Calculated properties

compound & symmetry & case & functional & remark & adsorption energy of hydrogen from HSE06 with the D4 dispersion correction [eV] \\
\hline
AgCdInSe$_{3}$ (110) & C222$_{1}$, No. 20 & slab: large & the study of adsorption in HSE06+D4 (starting from r²SCAN+rVV10's structures) & at this coverage & 1.57 \\